compound	symmetry	theory	unit cell volume (hexagonal axes) [Å³]	number of formula units Z	volume per atom [Å³]
CdZnSe2	R3m	Stillinger-Weber (force field)	300.9	3	25.08